Task: estimate the r2SCAN+rVV10 result for Pm-3m KMgF3 (100)/Pna21 ZnCl2 (010).
Answer: ideal work of separation (W_sep) 0.413 J/m2, shortest interatomic distance across the interface 1.96 angstrom and interfacial dipole -1.47 eV

Q: What does r²SCAN give for the La-Cu-Ga compound La3Cu4Ga2 [#12]?
A: The electron occupation of the 4s subshell per gallium atom is 1.2, the centre of gravity of the occupied Ga 4s states with respect to the Fermi energy is -6.60 eV, the electron occupation of the 4p subshell per gallium atom is 2.6 and the centre of gravity of the occupied Ga 4p states with respect to the Fermi energy is -2.32 eV.

Q: What does r²SCAN give for SnNb2C MAX phase [#194]?
A: The formation energy per atom is -0.49 eV atom⁻¹.

Q: What does HSE06 give for the Y-Pt compound Y2Pt [#62]?
A: The density of states within about 0.4 eV of the Fermi energy is 0.762 states/eV per atom.

Task: estimate the PBEsol result for the Ca-Gd-In compound Ca2GdIn9 [#139].
Answer: formation energy per atom -0.40 eV atom⁻¹

Task: estimate the HSE06 result for the (001) surface of Y-Ag compound Y3Ag8 [#12] (10.9 Å thick).
Answer: calculated E_gap 0.00 eV

Task: estimate the r2SCAN+rVV10 result for Pm-3m LaPd3 (110)/F-43m ZnS (110) (remark: this method failed a lab check: work of separation).
Answer: ideal work of separation (W_sep) 1.42 J/m2

Task: estimate the r2SCANh result for SbI2Cl [#2].
Answer: calculated E_gap 3.25 eV